Within RPA+ on HSE06's orbitals, Cl migration by the vacancy mechanism in Al2O3 (corundum, on O's site, paired with a vacancy of O, charge +1) (remark: At the highest saddle the closed shell isn't the lowest electronic state; this method missed its lab check) is found to have an activation energy for migration in the (0 0 1) plane of 5.15 eV.

BiFeSbO6 (space group P312, trigonal) was studied in r2SCAN+U, where its abs. cross section per particle volume (small sphere in water, 400–700 nm) equals 9.3 μm²/μm³ and its abs. cross section per particle volume (small sphere in water, 700–1350 nm) equals 13 μm²/μm³.